Calculated properties

Q: What does r2SCAN meta-GGA give for monoclinic PaNpZr2N4 (No. 10)?
A: The volume of the conventional unit cell (Z = 1) is 107.8 Å³.